Computed values

La2Mg4PtAu [Amm2] was studied in r2SCAN, where its n(La 5d) per atom summed over filled states equals 2.7, its EF-referenced center of mass of the occupied La 5d partial DOS equals -1.91 eV, its n(La 4f) per atom summed over filled states equals 0.2, its EF-referenced center of mass of the occupied La 4f partial DOS equals -1.59 eV, its n(Pt 5d) per atom summed over filled states equals 9.2 and its EF-referenced center of mass of the occupied Pt 5d partial DOS equals -3.46 eV. Within r2SCAN, Al3 Au4 Ca2 Sn1 [P-4m2] is found to have a n(Au 5d) per atom summed over filled states of 9.6, an EF-referenced center of mass of the occupied Au 5d partial DOS of -5.45 eV, a n(Al 3p) per atom summed over filled states of 2.6, an EF-referenced center of mass of the occupied Al 3p partial DOS of -3.24 eV, a n(Sn 5s) per atom summed over filled states of 1.5 and an EF-referenced center of mass of the occupied Sn 5s partial DOS of -7.87 eV. C14H16O4S [P-1] was studied in r²SCAN+rVV10, where its n(C 2p) per atom summed over filled states equals 2.7, its C 2p-band center vs. VBM (occupied states) equals -5.28 eV, its n(H 1s) per atom summed over filled states equals 0.7, its H 1s-band center vs. VBM (occupied states) equals -5.26 eV, its n(O 2p) per atom summed over filled states equals 4.4 and its O 2p-band center vs. VBM (occupied states) equals -4.66 eV. Within r2SCAN, O8 Pb1 Rb2 Se2 [R-3m] is found to have a n(Se 4p) per atom summed over filled states of 1.4, a Se 4p-band center vs. VBM (occupied states) of -5.16 eV, a n(O 2p) per atom summed over filled states of 4.9 and an O 2p-band center vs. VBM (occupied states) of -2.15 eV. Within r2SCAN, C3 Ta4 Y2 Zn3 [C2/c] is found to have a n(C 2p) per atom summed over filled states of 3.3 and an EF-referenced center of mass of the occupied C 2p partial DOS of -4.10 eV. Within r²SCAN+U+rVV10, Br6 Cd1 K1 V1 [C2/c] is found to have a n(Br 4p) per atom summed over filled states of 5.5 and a Br 4p-band center vs. VBM (occupied states) of -1.68 eV. Within r2SCAN, In1 Mg2 Si1 Sr1 [I4mm] is found to have a n(In 5s) per atom summed over filled states of 1.5, an EF-referenced center of mass of the occupied In 5s partial DOS of -5.98 eV, a n(In 5p) per atom summed over filled states of 3.3, an EF-referenced center of mass of the occupied In 5p partial DOS of -2.10 eV, a n(Si 3p) per atom summed over filled states of 4.0 and an EF-referenced center of mass of the occupied Si 3p partial DOS of -2.47 eV. Within r2SCAN, Y3CuAl3Ge2 [P-62m] is found to have a n(Y 4d) per atom summed over filled states of 2.2, an EF-referenced center of mass of the occupied Y 4d partial DOS of -2.54 eV, a n(Cu 3d) per atom summed over filled states of 9.7, an EF-referenced center of mass of the occupied Cu 3d partial DOS of -3.87 eV, a n(Al 3p) per atom summed over filled states of 2.2 and an EF-referenced center of mass of the occupied Al 3p partial DOS of -3.40 eV. YbIrSn [P-62m] was studied in r2SCAN, where its n(Sn 5s) per atom summed over filled states equals 1.2, its EF-referenced center of mass of the occupied Sn 5s partial DOS equals -7.93 eV, its n(Sn 5p) per atom summed over filled states equals 2.5 and its EF-referenced center of mass of the occupied Sn 5p partial DOS equals -3.32 eV. In1 Li3 Se8 U3 [R-3m] was studied in r2SCAN, where its n(In 5s) per atom summed over filled states equals 1.0, its EF-referenced center of mass of the occupied In 5s partial DOS equals -6.63 eV, its n(In 5p) per atom summed over filled states equals 1.6, its n(U 6d) per atom summed over filled states equals 2.1, its n(U 5f) per atom summed over filled states equals 3.0 and its EF-referenced center of mass of the occupied U 5f partial DOS equals -0.81 eV. CrV3Sb2(PO4)6 [P1] was studied in r²SCAN+U, where its n(Cr 3d) per atom summed over filled states equals 4.0, its Cr 3d-band center vs. VBM (occupied states) equals -3.45 eV, its n(V 3d) per atom summed over filled states equals 3.0, its V 3d-band center vs. VBM (occupied states) equals -2.38 eV, its n(Sb 5s) per atom summed over filled states equals 1.8 and its Sb 5s-band center vs. VBM (occupied states) equals -7.73 eV. Au2 La5 Ru2 [Cmce] was studied in r2SCAN, where its n(La 5d) per atom summed over filled states equals 2.1, its EF-referenced center of mass of the occupied La 5d partial DOS equals -2.05 eV, its n(La 4f) per atom summed over filled states equals 0.2, its EF-referenced center of mass of the occupied La 4f partial DOS equals -1.64 eV, its n(Ru 4d) per atom summed over filled states equals 7.4 and its EF-referenced center of mass of the occupied Ru 4d partial DOS equals -1.87 eV. Within r²SCAN+U, La2 O6 Sc1 Ti1 [P2_1/c] is found to have a n(La 5d) per atom summed over filled states of 1.2, a La 5d-band center vs. VBM (occupied states) of -5.18 eV, a n(La 4f) per atom summed over filled states of 0.2, a La 4f-band center vs. VBM (occupied states) of -4.21 eV, a n(Sc 3d) per atom summed over filled states of 1.2 and a Sc 3d-band center vs. VBM (occupied states) of -5.19 eV. Cu1 Ge4 Ir3 Y2 [P-4m2] was studied in r2SCAN, where its n(Y 4d) per atom summed over filled states equals 2.0, its EF-referenced center of mass of the occupied Y 4d partial DOS equals -2.69 eV, its n(Ir 5d) per atom summed over filled states equals 8.1, its EF-referenced center of mass of the occupied Ir 5d partial DOS equals -3.10 eV, its n(Cu 3d) per atom summed over filled states equals 9.7 and its EF-referenced center of mass of the occupied Cu 3d partial DOS equals -3.43 eV. Cu1 O7 Sr1 V2 [Pnma] was studied in r²SCAN+U, where its n(Cu 3d) per atom summed over filled states equals 9.1, its Cu 3d-band center vs. VBM (occupied states) equals -3.18 eV, its n(V 3d) per atom summed over filled states equals 2.9, its V 3d-band center vs. VBM (occupied states) equals -3.45 eV, its n(O 2p) per atom summed over filled states equals 4.9 and its O 2p-band center vs. VBM (occupied states) equals -2.59 eV. Within r2SCAN, Mn1 Pt2 W1 [P4/mmm] is found to have a n(W 5d) per atom summed over filled states of 5.0, an EF-referenced center of mass of the occupied W 5d partial DOS of -3.29 eV, a n(Mn 3d) per atom summed over filled states of 5.5, an EF-referenced center of mass of the occupied Mn 3d partial DOS of -3.39 eV, a n(Pt 5d) per atom summed over filled states of 8.9 and an EF-referenced center of mass of the occupied Pt 5d partial DOS of -4.30 eV.